{"compound": "VPd₂Te₄", "space_group": "C2/m, no. 12", "method": "r²SCAN", "shortest Pd–Te distance [Å]": 2.68, "shortest V–Te distance [Å]": 2.75}
{"compound": "AlTeS₂", "space_group": "R3̄m, no. 166", "method": "r²SCAN", "shortest Al–S distance [Å]": 2.42, "shortest Te–S distance [Å]": 2.66}
{"compound": "In3AlO6", "space_group": "R-3", "method": "r²SCAN", "shortest Al–O distance [Å]": 1.92, "shortest In–O distance [Å]": 2.13}
{"compound": "Pb₃Se₂Br₂", "space_group": "C2/m, no. 12", "method": "r²SCAN+rVV10", "shortest Pb–Se distance [Å]": 2.90, "shortest Pb–Br distance [Å]": 3.03}
{"compound": "Hf₇Cu₄S₁₆", "space_group": "R3m, no. 160", "method": "r²SCAN", "shortest Cu–S distance [Å]": 2.26, "shortest Hf–S distance [Å]": 2.48}
{"compound": "LaCe3O4Se3", "space_group": "Amm2", "method": "r²SCAN", "shortest La–O distance [Å]": 2.34, "shortest Ce–O distance [Å]": 2.35, "Se–Se nearest-neighbor distance [Å]": 2.51}
{"compound": "SiO₂", "space_group": "Cm, no. 8", "method": "r²SCAN", "shortest Si–O distance [Å]": 1.60}
{"compound": "Mg₁₄CuYO₁₆", "space_group": "P4/mmm, no. 123", "method": "r²SCAN", "shortest Mg–O distance [Å]": 2.02, "shortest Cu–O distance [Å]": 2.13, "shortest Y–O distance [Å]": 2.13}
{"compound": "MoZrCa₂O₆", "space_group": "P2₁/c, no. 14", "method": "r²SCAN+U", "shortest Mo–O distance [Å]": 2.02, "shortest Zr–O distance [Å]": 2.06, "shortest Ca–O distance [Å]": 2.34}
{"compound": "C₁₃H₂₃ClO", "space_group": "P2₁, no. 4", "method": "r²SCAN+rVV10", "shortest H–O distance [Å]": 0.97, "shortest C–H distance [Å]": 1.09, "shortest C–O distance [Å]": 1.43, "C–C nearest-neighbor distance [Å]": 1.51, "shortest C–Cl distance [Å]": 1.85}
{"compound": "PtSr₂Ba", "space_group": "Cc, no. 9", "method": "r²SCAN", "shortest Sr–Pt distance [Å]": 3.03, "shortest Ba–Pt distance [Å]": 3.11}
{"compound": "InAu₂Y₃", "space_group": "P4/mmm, no. 123", "method": "r²SCAN", "shortest Y–Au distance [Å]": 3.08, "shortest Y–In distance [Å]": 3.26}
{"compound": "GaMn₄MgC₂", "space_group": "P6̄m2, no. 187", "method": "r²SCAN", "shortest Mn–C distance [Å]": 1.97, "shortest Mn–Ga distance [Å]": 2.66, "shortest Mg–Mn distance [Å]": 2.91}
{"compound": "Zn₃Sc", "space_group": "Cmcm, no. 63", "method": "r²SCAN", "Zn–Zn nearest-neighbor distance [Å]": 2.62, "shortest Sc–Zn distance [Å]": 2.82}
{"compound": "ordered Mg₀.₅Cd₀.₅Cl₂", "space_group": "C2/m, no. 12", "method": "r²SCAN+rVV10", "shortest Mg–Cl distance [Å]": 2.51, "shortest Cd–Cl distance [Å]": 2.62}
{"compound": "Sn₄Ir₃RhCa₂", "space_group": "P4̄m2, no. 115", "method": "r²SCAN", "shortest Ir–Sn distance [Å]": 2.60, "shortest Rh–Sn distance [Å]": 2.62, "shortest Ca–Sn distance [Å]": 3.37}
{"compound": "LuCoGe2", "space_group": "Cmcm", "method": "r²SCAN", "shortest Co–Ge distance [Å]": 2.22, "shortest Lu–Ge distance [Å]": 3.04}
{"compound": "Ra₄TeI₅", "space_group": "Immm, no. 71", "method": "r²SCAN+rVV10", "shortest Ra–I distance [Å]": 3.51, "shortest Ra–Te distance [Å]": 3.51}
{"compound": "InCsBrCl", "space_group": "R3m, no. 160", "method": "r²SCAN+rVV10", "shortest In–Cl distance [Å]": 3.25, "shortest In–Br distance [Å]": 3.28, "shortest Cs–Cl distance [Å]": 3.41}
{"compound": "Au₃Zr₅B", "space_group": "P6₃/mcm, no. 193", "method": "r²SCAN", "shortest Zr–B distance [Å]": 2.41, "Zr–Zr nearest-neighbor distance [Å]": 2.72, "shortest Zr–Au distance [Å]": 2.91}
{"compound": "Bi₅InHg₂", "space_group": "Cm, no. 8", "method": "r²SCAN+rVV10", "shortest Hg–In distance [Å]": 2.88, "shortest Hg–Bi distance [Å]": 3.10, "shortest In–Bi distance [Å]": 3.11, "Bi–Bi nearest-neighbor distance [Å]": 3.13}
{"compound": "Ca2LaAgTe4", "space_group": "P2/m", "method": "r²SCAN+rVV10", "shortest Ag–Te distance [Å]": 3.13, "shortest Ca–Te distance [Å]": 3.14, "shortest La–Te distance [Å]": 3.18}
{"compound": "BiCuSrAs", "space_group": "P4/nmm, no. 129", "method": "r²SCAN+rVV10", "shortest Cu–As distance [Å]": 2.50, "Bi–Bi nearest-neighbor distance [Å]": 3.06, "shortest Sr–Cu distance [Å]": 3.23}
{"compound": "AgBa₄O", "space_group": "Cmcm, no. 63", "method": "r²SCAN", "shortest Ba–O distance [Å]": 2.50, "shortest Ba–Ag distance [Å]": 3.41}